Calculations on Ge2InMgSr (I-4m2, No. 119) with DFT-r2SCAN yield a field gradient Vzz (Sr) of 2.68 ×10²¹ V/m², a field gradient's asymmetry (Sr) of 0.00, a quadrupole coupling size (Sr) of 19.7 MHz, a highest NQR line (Sr) of 3.29 MHz, a field gradient Vzz (Mg) of -0.22 ×10²¹ V/m² and a field gradient's asymmetry (Mg) of 0.00.
With DFT-r2SCAN, we obtain for KAuO2 (Pmmm) a field gradient Vzz (K) of 1.36 ×10²¹ V/m², a field gradient's asymmetry (K) of 0.34, a quadrupole coupling size (K) of 1.99 MHz, a highest NQR line (K) of 1.01 MHz, a field gradient Vzz (O) of -14.7 ×10²¹ V/m² and a field gradient's asymmetry (O) of 0.36.